Simulation summary

| Crystal | Symmetry | System | Functional | Remark | Result |
|---|---|---|---|---|---|
| monoclinic ZnSnAsP | No. 9 | hole transport | HSE06 + spin-orbit coupling | - | highest power factor over relaxation time (300 K) 9.2 ×10¹⁰ W/(m K² s); highest power factor over relaxation time (600 K) 33 ×10¹⁰ W/(m K² s); highest power factor over relaxation time (900 K) 64 ×10¹⁰ W/(m K² s) |
| La2MgTiO6 | P21/c | electrons | r²SCAN + spin-orbit coupling | - | highest power factor over relaxation time (300 K) 11 ×10¹⁰ W/(m K² s); highest power factor over relaxation time (600 K) 18 ×10¹⁰ W/(m K² s); highest power factor over relaxation time (900 K) 18 ×10¹⁰ W/(m K² s) |
| rhombohedral KZn4Sb3O12 | No. 146 | CB electrons | HSE06 + spin-orbit coupling | - | highest power factor over relaxation time (300 K) 2.3 ×10¹⁰ W/(m K² s); highest power factor over relaxation time (600 K) 6.3 ×10¹⁰ W/(m K² s); highest power factor over relaxation time (900 K) 11 ×10¹⁰ W/(m K² s) |
| Sr2SnSbP | P21/m | electrons | r²SCAN + spin-orbit coupling | The undoped crystal's own electrons and holes change the coefficient by 10 μV/K or more up to 10¹⁸ per cm³ at 900 K, and the second set's often at heavier doping and lower temperature too. Those values hang on the gap, and on giving electrons and holes the same relaxation time. r2SCAN usually makes a gap too narrow. HSE06 gives these bands a gap of 0.83 eV | highest power factor over relaxation time (with a coefficient of at least 100 microvolt per K, 300 K) 3.1 ×10¹⁰ W/(m K² s); highest power factor over relaxation time (with a coefficient of at least 100 microvolt per K, 600 K) 11 ×10¹⁰ W/(m K² s) |
| monoclinic Nd4Cu2O7 | No. 12 | CB electrons | r²SCAN + spin-orbit coupling | - | highest power factor over relaxation time (with a coefficient of at least 100 microvolt per K, 300 K) 3.1 ×10¹⁰ W/(m K² s); highest power factor over relaxation time (with a coefficient of at least 100 microvolt per K, 600 K) 8.5 ×10¹⁰ W/(m K² s); highest power factor over relaxation time (with a coefficient of at least 100 microvolt per K, 900 K) 23 ×10¹⁰ W/(m K² s) |
| rock-salt LaP | - | CB electrons | r²SCAN + spin-orbit coupling | The undoped crystal's own electrons and holes change the coefficient by 10 μV/K or more up to 10¹⁹ per cm³ at 300 K, up to 10¹⁹ at 600 K and up to 10²⁰ at 900 K, and the second set's often at heavier doping and lower temperature too. Those values hang on the gap, and on giving electrons and holes the same relaxation time. r2SCAN usually makes a gap too narrow. HSE06 gives these bands a gap of 0.07 eV | highest power factor over relaxation time (300 K) 7.9 ×10¹⁰ W/(m K² s); highest power factor over relaxation time (600 K) 21 ×10¹⁰ W/(m K² s); highest power factor over relaxation time (900 K) 37 ×10¹⁰ W/(m K² s) |
| monoclinic Cu2CdSnSe3S | No. 8 | hole transport | r²SCAN + spin-orbit coupling | The undoped crystal's own electrons and holes change the coefficient by 10 μV/K or more up to 10¹⁹ per cm³ at 300 K, up to 10²⁰ at 600 K and up to 10²⁰ at 900 K, and the second set's often at heavier doping and lower temperature too. Those values, of which some even have their sign reversed, hang on the gap, and on giving electrons and holes the same relaxation time. r2SCAN usually makes a gap too narrow. HSE06 gives these bands a gap of 0.71 eV | highest power factor over relaxation time (with a coefficient of at least 100 microvolt per K, 300 K) 14 ×10¹⁰ W/(m K² s) |
| orthorhombic Ge2Ta2O7 | No. 36 | CB electrons | r²SCAN + spin-orbit coupling | - | highest power factor over relaxation time (300 K) 4.9 ×10¹⁰ W/(m K² s); highest power factor over relaxation time (600 K) 11 ×10¹⁰ W/(m K² s); highest power factor over relaxation time (900 K) 19 ×10¹⁰ W/(m K² s) |